According to r²SCAN+rVV10, Tl2MnHf2Se6 (space group C2/m) has a phonon contribution to the entropy (T = 50 K) of 96 J/(mol K), a phonon contribution to the entropy (T = 100 K) of 217 J/(mol K), a phonon contribution to the entropy (T = 200 K) of 383 J/(mol K), a phonon contribution to the entropy (T = 298 K) of 487 J/(mol K), a phonon contribution to the entropy (T = 600 K) of 675 J/(mol K) and a phonon contribution to the entropy (T = 1000 K) of 815 J/(mol K).